Computed values

When Ra2FePaO6 (Fm-3m) is calculated with r2SCAN+U, the avg. Bader vol. (Ra) is 25.0 Å3, the avg. Bader vol. (Fe) is 7.9 Å3, the avg. Bader vol. (Pa) is 15.0 Å3 and the avg. Bader vol. (O) is 13.6 Å3. When ordered SrPd$_{2}$Ge$_{0.5}$Si$_{1.5}$ (P$\bar{4}$m2) is calculated with r2SCAN, the avg. Bader vol. (Sr) is 17.4 Å3, the avg. Bader vol. (Pd) is 21.2 Å3, the avg. Bader vol. (Ge) is 17.8 Å3 and the avg. Bader vol. (Si) is 16.9 Å3. We ran r2SCAN on Y$_{3}$Mg$_{3}$Pd$_{2}$Au (P$\bar{6}$2m) and found that its avg. Bader vol. (Y) is 17.4 Å3, its avg. Bader vol. (Mg) is 8.0 Å3, its avg. Bader vol. (Pd) is 38.5 Å3 and its avg. Bader vol. (Au) is 44.4 Å3. We ran r2SCAN on Nb$_{2}$Rh$_{9}$Pd (P4/mmm) and found that its avg. Bader vol. (Nb) is 11.7 Å3, its avg. Bader vol. (Rh) is 14.9 Å3 and its avg. Bader vol. (Pd) is 14.4 Å3. We ran r2SCAN on Sr$_{2}$PdCmO$_{6}$ (P2$_{1}$/c) and found that its avg. Bader vol. (Sr) is 16.5 Å3, its avg. Bader vol. (Pd) is 10.9 Å3, its mean atomic basin volume of curium from Bader analysis is 14.8 Å3 and its avg. Bader vol. (O) is 13.3 Å3. We ran r2SCAN on BiBSe3O9 (P21/c) and found that its avg. Bader vol. (Bi) is 17.1 Å3, its avg. Bader vol. (B) is 1.2 Å3, its avg. Bader vol. (Se) is 14.5 Å3 and its avg. Bader vol. (O) is 14.2 Å3. We ran r2SCAN+rVV10 on orthorhombic cesium lead chloride (Pnma) and found that its avg. Bader vol. (Cs) is 39.8 Å3, its avg. Bader vol. (Pb) is 23.5 Å3 and its avg. Bader vol. (Cl) is 35.8 Å3. When Ta2Ni3Zn (P63/mmc) is calculated with r2SCAN, the avg. Bader vol. (Ta) is 15.0 Å3, the avg. Bader vol. (Ni) is 12.3 Å3 and the avg. Bader vol. (Zn) is 11.6 Å3.